First-principles data

crystal; symmetry; theory; imaginary dielectric function ε2 (interband only) at 3 eV; imaginary dielectric function ε2 (interband only) at 5 eV
Ca2Rh4GaSn3; #115; r2SCAN; 7.6; 5.1